First-principles data

InAgAu₄ (Cmmm, orthorhombic) by PBEsol → conventional cell volume (Z = 2) 211.7 Å³, volume per atom 17.64 Å³
cubic perovskite CaCsBr₃ by r2SCAN → unit cell volume 186.0 Å³, number of atoms in the cell 5
C₈H₆F₃NO (P1̄, triclinic) by r²SCAN+D3(BJ)-ATM → cell volume V (38 atoms) 372.2 Å³, volume per atom 9.794 Å³
PtPdTe₂ (P3̄m1, trigonal) by r2SCAN → unit cell volume 87.32 Å³, number of atoms in the cell 4